## LaNb2Ir2 [Fmmm]
OFR2 results
unit cell volume: 417.6 Å³
number of atoms in the cell: 20
volume per atom: 20.88 Å³

## KRh3O6 [Cmcm]
r2SCAN meta-GGA results
unit cell volume (40 atoms): 604.8 Å³

## AgCuCdGeSe4 [C2]
MACE-MPA-0 (machine-learned potential) results
unit cell volume (16 atoms): 409.9 Å³

## VWN2 [Pmm2]
GGA-PBE results
cell volume: 38.00 Å³
number of atoms in the cell: 4

## Ga5P4Sb [Cm]
HSE06 hybrid DFT results
cell volume: 437.6 Å³
number of atoms in the cell: 20
volume per atom: 21.88 Å³

## TaPt2Te6 [C2/m]
rev-vdW-DF2 results
cell volume (Z = 2): 479.9 Å³
volume per atom: 26.66 Å³

## Sm3GaN [Pm-3m]
r2SCAN meta-GGA results
conventional cell volume (Z = 1): 115.8 Å³

## Sc3FeGe3 [C2/m]
r2SCAN meta-GGA results
unit-cell volume: 502.6 Å³
number of atoms in the cell: 28